DFT results

Compound & Space group & Case & Theory & Result \\
\hline
CaLaCuFeO$_6$ & Pc, #7 & - & r2SCAN+U & mean Bader charge (Ca) 1.62 e; mean Bader charge (La) 2.18 e; mean Bader charge (Cu) 1.34 e; mean Bader charge (Fe) 1.95 e; mean Bader charge (O) -1.18 e \\
Mn$_2$FeC$_6$As$_6$ & P-31m, #162 & - & DFT-r2SCAN & largest spin moment on one atom 4.303 μB \\
SrSn(010)/CdSiAs$_2$(110) & - & - & r2SCAN+rVV10 & shortest distance across 2.93 Å; interface dipole -2.83 eV \\
Sr$_2$BiNiO$_6$ & I4/m, #87 & - & r2SCAN+U & mean Bader charge (Sr) 1.63 e; mean Bader charge (Bi) 2.54 e; mean Bader charge (Ni) 1.50 e; mean Bader charge (O) -1.22 e \\
Nb$_3$TeI$_7$ & P3m1, #156 & F atom occupying an I lattice site ($\mathrm{F_{I}}$), Wyckoff 3d, x = 0.83, y = 0.17, z = 0.74, chemical potentials from the competing phases the host would decompose into & r2SCAN+rVV10 with HSE06 band edges & formation energy with Fermi level at valence band top (charge +1) 0.39 eV; formation energy with Fermi level at valence band top (charge 0) 0.65 eV \\
MgCd3O4 & Pmmm & - & DFT-r2SCAN & energy above hull 66 meV/atom; cohesive energy 3.66 eV/atom; density 7.22 g/cm³ \\
Hf$_2$TiZn$_5$ & I4/mmm, #139 & - & DFT-r2SCAN & states at the Fermi level per eV per atom of its element (Hf 5d) 0.73; states at the Fermi level per eV per atom of its element (Ti 3d) 0.80; states at the Fermi level per eV per atom of its element (Zn 3d) 0.010 \\
Rb$_2$VTe$_3$ & P-1, #2 & - & r2SCAN+rVV10 & largest spin moment within a sphere 0.89 μB \\